PET-MAD-S 1.6 (machine-learned potential) gives La<sub>2</sub>Pt<sub>2</sub>SiGe<sub>3</sub> in Amm2 a volume of the unit cell of 333.4 Å³ and a number of formula units Z of 2.
r2SCAN+rVV10 predicts that chalcopyrite AgGaTe<sub>2</sub> has a volume of the unit cell of 482.4 Å³, a number of formula units Z of 4 and a volume per atom of 30.15 Å³.
r²SCAN predicts that Cu<sub>3</sub>InO<sub>6</sub> in P-3m1 has a volume of the unit cell (10 atoms) of 115.2 Å³ and a volume per atom of 11.52 Å³.
rigid-ion Morse (force field) gives ordered Sn<sub>0.5</sub>Ge<sub>0.25</sub>Si<sub>0.25</sub>O<sub>2</sub> in Pm a volume of the unit cell (12 atoms) of 124.5 Å³ and a volume per atom of 10.37 Å³.
TM gives NbMo<sub>3</sub> in P4/mmm a volume of the unit cell (Z = 1) of 64.31 Å³ and a volume per atom of 16.08 Å³.
r²SCAN gives Li<sub>2</sub>Zn<sub>3</sub>Al in R-3m a volume of the unit cell (hexagonal axes, 18 atoms) of 284.4 Å³.
PBEsol gives Sn<sub>4</sub>SSe<sub>2</sub>Te in Pmmm a volume of the unit cell of 213.9 Å³ and a number of formula units Z of 1.
r2SCAN+U gives In<sub>2</sub>CrPuO<sub>8</sub> in Cmmm a volume of the unit cell (Z = 2) of 296.2 Å³ and a volume per atom of 12.34 Å³.
r2SCAN+rVV10 gives Sr<sub>2</sub>C<sub>7</sub>P in P-1 a volume of the unit cell (60 atoms) of 922.8 Å³ and a volume per atom of 15.38 Å³.
LDA predicts that NiFBr in R3m has a volume of the unit cell (hexagonal axes) of 139.8 Å³ and a number of atoms in the cell of 9.
PET-OMat-S (machine-learned potential) predicts that Fe<sub>2</sub>Co<sub>3</sub>Ni<sub>2</sub> in I4mm has a volume of the unit cell of 155.1 Å³ and a number of atoms in the cell of 14.
LAK gives TiSiO4 in F-43m a volume of the unit cell of 496.1 Å³ and a number of formula units Z of 4.